RbSm2CuS4 (Cmcm) / PBEsol, harmonic / phonon entropy at 298 K calculated with the PBEsol functional 277.6 J/(mol K) / PBEsol frequency of the softest cell-doubling mode (negative values denote imaginary modes) 25 1/cm / PBEsol maximum zone-center phonon frequency without the nonanalytic term 325 1/cm / average phonon frequency (PBEsol) 168 1/cm / ZPE (PBEsol) 31.2 meV/atom / PBEsol first phonon gap edge ratio (upper/lower, 1 if gapless) 1.25